Crystal & Space group & System & Functional & Remark & Result \\
\hline
Ba5Sb3 & P63/mcm & - & r2SCAN+rVV10 & - & number of electrons outside the atoms per formula unit 0.30 \\
HfS$_{3}$ & #63 & - & r2SCAN+rVV10 and r2SCAN & - & wavenumber of the most intense infrared band 210 cm⁻¹; maximum IR mode intensity 393 km/mol; summed IR intensity ΣI_IR 787 km/mol; maximum polar LO phonon wavenumber 526 cm⁻¹ \\
Rb$_{2}$O$_{2}$ (011) surface & #71 & outermost layer Rb, subsurface O & r²SCAN & The ionisation energy lies outside the usual range, so it may be wrong & isotropic surface stress f (tensile positive) 0.6 N/m \\
NpScLi$_{2}$O$_{6}$ & #146 & - & r2SCAN shifted to the HSE06 gap + spin-orbit coupling & - & refractive index at 589 nm (E ⊥ c) 2.29; n (E ∥ c, λ = 589 nm) 2.28 \\
CoSiF$_{6}$ & #148 & at a temperature of 300 K & r2SCAN+U & - & lattice thermal conductivity κ$_{L}$ of an individual 100 nm crystallite along the a axis 4.1 W/m·K; lattice contribution to the thermal conductivity along b within one grain of size 100 nm 4.1 W/m·K; intragranular κ$_{lat}$ along the c axis (grain size 100 nm) 5.3 W/m·K \\
GaMg$_{2}$ & #159 & Ge-for-Ga substitution (GeGa) (9-fold site), 1 of 18 replaced & mBEEF & doubtful: it includes the strain energy of another functional's geometry & ΔE$_{sub}$ 0.08 eV \\
Cs2KMnF6 & Fm-3m & - & HSE & - & bulk modulus B 34 GPa \\
CuRh$_{5}$La$_{8}$ & #82 & - & r²SCAN & - & V/N 26.3 Å3/atom \\
AlMg$_{2}$NaS$_{4}$ & #121 & - & r²SCAN & - & lowest optical phonon frequency at Γ (imaginary shown as negative) 116.0 cm⁻¹; average high-frequency dielectric constant 3.736; n$_{avg}$ (long-wavelength limit, mean over directions) 1.933; signed birefringence (n$_{ε}$ − n$_{ω}$) 0.017 \\
Pd$_{2}$Ba$_{3}$Sb$_{3}$ & #63 & - & r2SCAN+rVV10 & - & free-carrier plasma energy without interband screening 1.99 eV; smallest principal value of unscreened ħω_p 0.45 eV; energy of the lowest-lying plasmon 11.30 eV; absorptance averaged over the solar spectrum in the opaque limit 60 %; luminous transmittance of a 10 nm thick film 35 %; width of the hyperbolic frequency range 0.51 eV \\
Co$_{4}$ZrMg & #216 & - & GGA-PBEsol & - & bulk modulus B 170 GPa \\
RbSrI3 & Cmcm & - & r2SCAN+rVV10 & - & V/N 44.3 Å3/atom \\
NiSiO$_{3}$ & #15 & - & r2SCAN+U & - & maximum local spin magnetic moment μ$_{spin}$ within a sphere 1.73 μ_B \\
ZnCeAsN & #166 & - & r²SCAN & - & EFG V$_{zz}$ (Zn) 2.75 ×10²¹ V/m²; (V$_{xx}$ − V$_{yy}$)/V$_{zz}$ at the Zn site 0.00; magnitude of the Zn quadrupole coupling constant 8.12 MHz; position of the highest-frequency peak in the zinc NQR spectrum 2.44 MHz; EFG V$_{zz}$ (As) 2.51 ×10²¹ V/m²; (V$_{xx}$ − V$_{yy}$)/V$_{zz}$ at the As site 0.00 \\
BaCoS2O8 & C2/m & - & HISS & - & magnetization M 0.25 μB per atom \\
CsK2MgF5 & Immm & - & HSE & - & theoretical minimum direct band gap 8.21 eV; theoretical E$_{g}$^SOC 8.20 eV \\
HfNbTa6C4 & Cm & - & r²SCAN & - & V/N 14.1 Å3/atom \\
Ca2RuOsO6 & P21/m & - & r²SCAN & - & number of 4d electrons per ruthenium atom in filled states 6.2; ruthenium 4d band centre (filled states only, Fermi level at zero) -3.30 eV; number of 5d electrons per osmium atom in filled states 5.5; osmium 5d band centre (filled states only, Fermi level at zero) -4.77 eV; number of 2p electrons per oxygen atom in filled states 5.0; oxygen 2p band centre (filled states only, Fermi level at zero) -4.84 eV \\
Sn$_{4}$CuIrLa$_{2}$ & #38 & - & r²SCAN & - & number of 3d electrons per copper atom in filled states 9.7; copper 3d band centre (filled states only, Fermi level at zero) -3.43 eV; number of 5s electrons per tin atom in filled states 1.4; tin 5s band centre (filled states only, Fermi level at zero) -7.78 eV; number of 5p electrons per tin atom in filled states 2.8; tin 5p band centre (filled states only, Fermi level at zero) -2.96 eV \\
ordered Ba$_{1.5}$Sr$_{0.5}$NF & #8 & holes & HSE06 + spin-orbit coupling & The holes are so heavy that they may hop rather than move in bands, which the calculation assumes & thermopower S with 1e+18 carriers/cm³ at 900 K 894 μV/K; thermopower S with 1e+19 carriers/cm³ at 900 K 695 μV/K; thermopower S with 1e+20 carriers/cm³ at 900 K 497 μV/K; thermopower S with 1e+21 carriers/cm³ at 900 K 299 μV/K \\
Ga$_{8}$Pd$_{2}$Mg & #12 & - & r²SCAN & - & free-carrier plasma energy without interband screening 5.05 eV; smallest principal value of unscreened ħω_p 4.10 eV; energy of the lowest-lying plasmon 13.50 eV; plasmonic FOM (−Re ε/Im ε) at 633 nm 0.46; absorptance averaged over the solar spectrum in the opaque limit 27 %; luminous transmittance of a 10 nm thick film 14 % \\
TaBiBa$_{2}$O$_{6}$ & #148 & Al-for-Ta substitution (AlTa), 1 of 4 replaced & r²SCAN & - & ΔE$_{sub}$ 4.11 eV \\
MnBa$_{2}$Cl$_{6}$ & #14 & - & r2SCAN+U+rVV10 & - & E_above_hull 4 meV atom⁻¹; calculated density 3.62 g/cm^3 \\
CoIrMoW & #47 & under biaxial strain of +2.4% in the (001) plane, other dimensions fixed & GGA-PBEsol & - & lowest optical phonon frequency at Γ (imaginary shown as negative) 111.1 cm⁻¹ \\
MgCd3O4 & P-43m & interstitial O & r2SCAN with HSE06 band edges & - & trap level E$_{t}$ − E$_{v}$ (+/0) 0.92 eV; trap depth E$_{c}$ − E$_{t}$ (+/0) 0.91 eV \\
BiYNa$_{2}$S$_{4}$ & #10 & - & HSE & - & theoretical band-gap energy 2.72 eV \\
InO & #61 & - & HSE & - & theoretical band-gap energy 1.82 eV \\
LaNiPt2Al4 & R-3m & - & r²SCAN & - & width of the hyperbolic frequency range 0.00 eV; average interband contribution to Im(ε) in the 800–2500 nm range 30 \\
Al3BC3 & P63cm & Mg on Al's site, site 6c at 0.35 0 0.89, in the growth that favours it most & r2SCAN with HSE06 band edges & further charges may be stable & ΔE$_{f}$(q = -1) with the Fermi energy at the VBM 2.32 eV \\
I41md TaP(001) on P63/mmc AuSn(10-11) & - & - & r2SCAN+rVV10 & - & shortest distance across the interface 2.80 Å \\
MgHg5S3Te3 & P3m1 & - & r²SCAN & - & calculated density 6.867 g/cm^3; average nearest-neighbor distance 2.614 Å; unit-cell parameter a 4.410 Å; lattice parameter c 21.63 Å; average distance from the Hg site to its 4 nearest neighbors 2.713 Å \\
Nd$_{7}$Li$_{8}$Ge$_{10}$ & #65 & - & r²SCAN & - & ΔH$_{f}$ -0.78 eV per atom \\